Simulation summary

AuCu2In (P3m1); GGA-PBEsol; softest optical mode frequency at q = 0 (negative if unstable) 49.61 cm^-1